First-principles data

Q: What does r²SCAN give for Sc4PdGaAl2 in R-3m?
A: The ρλ along the worst axis is 21.6 ×10⁻¹⁶ Ω m².

Q: What does HSE give for a (010) slab of La3SbO3 in #12 (terminated by La3SbO3 over La3SbO3, from the bulk band edges)?
A: The surface EA is 1.4 eV.